With PET-OMat-S+D3(BJ) (machine-learned potential), we obtain for NbBiBr8 (space group C2/m, No. 12) a unit-cell volume (20 atoms) of 650.2 Å³.